Simulation summary

Ir0.75Rh0.25O2 (P4_2/mnm), random-alloy phase | DFT-r2SCAN | volume: 10.6 Å³ per atom
DyPd2Si (Pnma) | DFT-r2SCAN | volume: 17.4 Å³ per atom
tetragonal Hf3Sr4O10 (I4/mmm), pressurized to 10 GPa | PET-OMat-S+D3(BJ) (machine-learned potential) | volume: 13.6 Å³ per atom
rhombohedral YSbSe3 (R-3) | r2SCAN+rVV10 | volume: 28.8 Å³ per atom
orthorhombic Sn3Pd2CoTe3 (Pca2_1) | DFT-r2SCAN | volume: 22.7 Å³ per atom
rhombohedral AlFeAc2O6 (R-3) | r2SCAN+U | volume: 12.1 Å³ per atom
tetragonal AgZrTi (I4mm) | optPBE-vdW | volume: 19.5 Å³ per atom
tetragonal Mo4Ta3 (I4mm) | DFT-r2SCAN | volume: 16.6 Å³ per atom